Within full matrix elements in PBEsol, on HSE06's bands, tetragonal ordered Sc0.5In0.5N (space group P-4m2) is found to have an electron mobility from full matrix elements of 740 cm²/(V s).